crystal; symmetry; system; functional; remark; net magnetization [μ_B/atom]
tetragonal Sr2MgRhO6; I4/m, #87; -; HSE06; not the ground state; 0.30
Ta2WFe; P4/mmm; spins alternating (001) planes; HISS; -; 0.00